Task: estimate the r2SCAN+U with independent particles and HSE06's gap, at long wavelengths result for MgTaV2O6 (space group P1) (gap: HSE06, wavelength: 633, thickness: 200).
Answer: static refractive index in the independent-particle approximation 2.46 and static birefringence Δn (IPA) 0.704

Q: What does r2SCAN+U with independent particles and r2SCAN+U's gap, at long wavelengths give for alpha-MnMoO4-type CrVO4 (gap: own, wavelength: 400, thickness: 500)?
A: The static refractive index in the independent-particle approximation is 2.43 and the static birefringence Δn (IPA) is 0.146.